First-principles data

When MgZn2Te3 [Cc] (temperature: 300, mass of: Mg, mass: 65.4) is calculated with Boltzmann equation in r²SCAN, with Mg's mass set to 65.4, the four-phonon contribution to the total scattering rate of heat-carrying phonons at 300 K with one element's mass modified (BTE, r2SCAN) is 17.4 %, the phonon MFP at 50% κ_L accumulation at 300 K from the r2SCAN BTE with the atomic mass of one element modified is 271.1 nm, the lattice thermal conductivity along the a axis at 300 K from the Boltzmann transport equation in r2SCAN with the atomic mass of one element changed is 11.17 W m⁻¹ K⁻¹, the κ_l,b (300 K, BTE, r2SCAN, mass substitution on one element) is 10.38 W m⁻¹ K⁻¹ and the c-axis lattice thermal conductivity at 300 K from the Boltzmann transport equation in r2SCAN with the atomic mass of one element altered is 10.95 W m⁻¹ K⁻¹.